{"compound": "monoclinic SSeTeZn3", "space_group": "Cc", "method": "DFT (LDA)", "remark": "doubtful: it includes the strain energy of another functional's geometry", "ΔH_mix relative to Zn3SSe2 (Cc) and Zn3STe2 (Cc) [meV atom⁻¹]": 8.024}